Mn3Al4 (I4/mmm)
functional: GGA-PBEsol
density of states within about 0.2 eV of the Fermi level: 0.684 states/eV per atom
spin polarisation near the Fermi level: -40.45 %
largest spin moment on one atom: 0.943 μB

Y4N2S3 (Pnnm, No. 58), N_S, Wyckoff site 2a, x = 0, y = 0, z = 0
functional: r2SCAN with HSE06 band edges
unpaired electrons (charge +3): 0.00
unpaired electrons (charge +2): 1
unpaired electrons (charge +1): 0.00
unpaired electrons (charge -1): 0.00

Na2SO3 (P-3)
functional: r²SCAN
electron density of states mass: 2.3 m_e
effective density of conduction states at 300 K: 8.6e+19 per cm³
distance to the next conduction band: 0.67 eV
hole mass: 5.3 m_e
hole density of states mass: 5.2 m_e
effective density of valence states at 300 K: 3e+20 per cm³

Sn4NiLu (Cmmm, No. 65)
functional: Meep, on r2SCAN
wire-grid extinction ratio at 193 nm: 12.4 dB
wire-grid transmittance at 193 nm: 30 %

V2Al2O7 (C2/c, No. 15), at a temperature of 300 K
functional: r2SCAN+U
median free path (heat carriers): 10 nm
median speed (heat carriers): 3.3 km/s
median lifetime (heat carriers): 3.1 ps

Al3FeMn2(103) (P4/mmm, No. 123)
functional: r²SCAN
work function: 4.60 eV

Ga2MgSe2S2 (R-3m, No. 166), V_Mg, at the defect's most favorable μ limit
functional: r2SCAN+rVV10 with HSE06 band edges
formation energy with Fermi level in mid gap: 2.46 eV

TaHf4N4 (I4/m, No. 87)
functional: a learned potential, quasi-harmonic to first order, on a structure that the potential relaxed and DFT didn't
thermal expansion along c at 300 K by a learned potential: 5.0 10⁻⁶/K

Ga2Au6Cu3 (P-1, No. 2)
functional: r²SCAN
field gradient Vzz (Ga): 7.09 ×10²¹ V/m²
field gradient's asymmetry (Ga): 0.26
quadrupole coupling size (Ga): 29.3 MHz
highest NQR line (Ga): 14.8 MHz

Ir(111) on Nb2O5(100) (B-type pentoxide structure)
functional: r2SCAN+rVV10 with HSE06 band edges
electron barrier: 0.762 eV

V2TiO7 (P1, No. 1)
functional: r2SCAN+U
net moment: 0.00 μB/atom

CaPtGe2 (Immm)
functional: r2SCAN + spin-orbit coupling
remark: The undoped crystal's own electrons and holes change the coefficient by 10 μV/K or more up to 10²¹ per cm³ at 300 K, up to 10²¹ at 600 K and up to 10²¹ at 900 K, and the second set's often at heavier doping and lower temperature too. Those values, of which some even have their sign reversed, hang on the overlap, and on giving electrons and holes the same relaxation time. HSE06 gives these bands no gap
undoped Seebeck coefficient with scattering by density of states (300 K): -8 μV/K
undoped Seebeck coefficient with scattering by density of states (600 K): -6 μV/K
undoped Seebeck coefficient with scattering by density of states (900 K): -6 μV/K

MnPd6Sn (P4/mmm)
functional: r2SCAN + spin-orbit coupling
spin magnetisation: 0.45 T

Ba5Sr2Ca4 (C2/m)
functional: r²SCAN
cohesive energy: 1.94 eV/atom
density: 2.73 g/cm³

Fe3Si (P63/mmc, No. 194)
functional: r²SCAN
net moment: 1.79 μB/atom
measured: Fe3Si (DO3, Fm-3m): saturation moment per atom 1.2 μB (extrapolated to 0 K)

P63mc AlN(10-10)/F-43m BP(100)
functional: r2SCAN+rVV10
work of separation: 2.39 J/m²
shortest distance across: 1.41 Å
interface dipole: -0.800 eV

6H-ZnBa3Sb2O9, migration of the Zn vacancy, ion charge: 2, path: the easiest
functional: HSE06 on a learned potential's paths
migration barrier: 4.40 eV

NpNd3Tl3S8 (R-3m, No. 166)
functional: r2SCAN+rVV10
distance to the next valence band of its spin: 0.12 eV

Au3La2Ge (Fmmm, No. 69)
functional: r²SCAN
wavelength (dip in reflectance): 390 nm
reflectance (dip in reflectance): 33 %

D019 PtCo3 (P63/mmc, No. 194)
functional: GGA-PBEsol
lattice constant a: 5.144 Å
lattice constant c: 4.084 Å

CaRbCsBrI3 (Imm2, No. 44)
functional: GGA-PBEsol
volume: 45.1 Å³/atom

PaRb2Te3O12 (R-3m, No. 166)
functional: r²SCAN
volume: 16.5 Å³/atom

Ni2CuSeS2 (Cmc21, No. 36)
functional: r²SCAN
energy of formation: -0.32 eV/atom

Ni2SrP3 (P21/c, No. 14)
functional: r²SCAN
electrons per atom (filled shells, Ni 3d): 8.9
band centre from the valence band top (filled shells, Ni 3d): -2.07 eV
electrons per atom (filled shells, P 3p): 3.9
band centre from the valence band top (filled shells, P 3p): -3.70 eV